Computed values

HSE06 + SOC predicts that ScAuSi [#187] has a Seebeck tensor component S_aa at room temperature without doping of 8 uV/K, a Seebeck tensor component S_aa at 600 K without doping of 13 uV/K, a Seebeck tensor component S_aa at 900 K without doping of 22 uV/K, an intrinsic S_cc(300 K) of -38 uV/K, an intrinsic S_cc(600 K) of -64 uV/K and an intrinsic S_cc(900 K) of -67 uV/K.
HSE06 gives Hf substituting for Ti in O66.67Ti33.33 glass (remark: this method failed its lab check; a learned potential made the glass; the carrier often lies away from the defect) a σ[ε(0/-1)] over sites, level referenced to the VBM of 0.09 eV.
r²SCAN+rVV10 gives Fr2PbPoSe [#11] a Pb-site V_zz of -30.2 ×10²¹ V/m², an asymmetry parameter η of the Pb EFG tensor of 0.00, a Po-site V_zz of -59.6 ×10²¹ V/m², an asymmetry parameter η of the Po EFG tensor of 0.43, a Se-site V_zz of 23.2 ×10²¹ V/m² and an asymmetry parameter η of the Se EFG tensor of 0.12.
PBEsol+DMFT predicts that Mn substituting for Sn in fluorite-type PtSn2 (1 of 16 replaced) has a largest screened d-shell local moment in the paramagnetic phase of 3.967 μB and a max. d-shell μ_inst of 4.044 μB.